| formula | space group | functional | real part of the dielectric function at 633 nm | imaginary dielectric function ε2(633 nm) |
|---|---|---|---|---|
| Fe2Rh4InAl | P4/mmm, No. 123 | r²SCAN | 8.4 | 28 |
| LaAu2Ga3 | P6/mmm | r²SCAN | -9.2 | 20 |
| Sr4Rh2Zn3 | C2/m, No. 12 | r²SCAN | -2.9 | 9.7 |
| Hf4PdCuP2 | Pm, No. 6 | r²SCAN | 2.6 | 15 |
| Ba3CrN3 | P63/m | r²SCAN | 6.8 | 3.2 |
| Sr3Y4S8 | C2/m | r²SCAN+rVV10 | 2.1 | 0.69 |
| Ta3C2As | P63/mmc, No. 194 | r²SCAN | -7.2 | 31 |
| Mg2Pd3Au4 | C2/m, No. 12 | r²SCAN | -7.2 | 14 |
| BaPt2In | P63/mmc, No. 194 | r²SCAN | -3.7 | 8.8 |
| CaRh3ZnGa | P-6m2, No. 187 | r²SCAN | -14 | 15 |
| Ni4Pt5Zn | P4/mmm, No. 123 | r²SCAN | -11 | 21 |
| BaNi2Si2 | P4/nmm | r²SCAN | -2.2 | 14 |